First-principles data

O6Os2Ra (space group P4/m, tetragonal); r²SCAN (remark: the magnetic order is undecided); total magnetic moment 0.00 μB per formula unit
F6FrU (space group R-3, rhombohedral); r²SCAN+U; total magnetic moment 1.00 μB per formula unit
Co2Cu3Pd2 (space group Imm2, orthorhombic); HSEsol (remark: another spin order may be lower); total magnetic moment 4.97 μB per formula unit
PrH3 (praseodymium(III) hydride) (space group I4/mmm, tetragonal); r²SCAN (remark: 4f moments left out); total magnetic moment 0.00 μB per formula unit
MoNbO6Ti (space group P-31c, trigonal); TASK (remark: not the ground state); total magnetic moment 3.00 μB per formula unit
Ir4MnMo3 (space group Cmmm, orthorhombic); GGA-PBEsol (remark: another spin order may be lower); total magnetic moment 1.25 μB per formula unit
B6LaNi12 (space group Cmc21, orthorhombic); optB86b-vdW; total magnetic moment 0.00 μB per formula unit
CaCrMnO4 (space group Pmn21); r²SCAN; total magnetic moment 0.00 μB per formula unit
Sr2CoRh (space group R3m); r²SCAN; total magnetic moment 0.00 μB per formula unit
Rb2In2Sb2I (space group I4/mmm); GGA-PBEsol; total magnetic moment 0.00 μB per formula unit
MnNi (space group P4/mmm, tetragonal); LDA (remark: in its own antiferromagnetic order); total magnetic moment 0.00 μB per formula unit
Be3Cu2Ni4Si3 (space group P63/mmc, hexagonal); r²SCAN; total magnetic moment 0.00 μB per formula unit
Cr3Ni12Zn (space group P4/mmm, tetragonal); r²SCAN; total magnetic moment 4.99 μB per formula unit
GaLaZn4 (space group Cmmm, orthorhombic); r²SCAN; total magnetic moment 0.00 μB per formula unit
As4Hg3O8 (space group P2/c, monoclinic); r²SCAN+rVV10; total magnetic moment 0.00 μB per formula unit
Br2OSn (space group C2/m, monoclinic); r²SCAN+rVV10; total magnetic moment 0.00 μB per formula unit